CsLi$_2$O$_3$H$_3$ (space group P2$_1$/m, monoclinic) by DFT (r2SCAN) -> G 15.6 GPa, Young's modulus E 39.3 GPa, Poisson ratio (ν) 0.26, crystallographic density D$_x$ 3.22 g/cc, modulus of hydrostatic compression 25.6 GPa, Ranganathan–Ostoja-Starzewski anisotropy index 1.3
MgCoZr(PO4)3 (space group R3c) by r²SCAN+U -> G 42 GPa, Young's modulus E 111 GPa